Simulation summary

Task: estimate the r2SCAN result for Ca2AgOsO6 (space group R3).
Answer: formation energy -1.85 eV per atom

Task: estimate the r2SCAN result for Au$_{3}$Hf$_{5}$ (space group No. 123).
Answer: sizes of spin moments (with spin-orbit coupling, Hf) 0.00 μB